Simulation summary

CH2P2Cl4 (space group C2) / r2SCAN+D4 / calculated band-gap energy: 3.38 eV